DFT results

Formula	Space group	Functional	Remark	Total magnetic moment [μB/formula unit]
GdTaO4	P2/c	DFT-PBEsol	other calculations of this phase find no net moment	7.00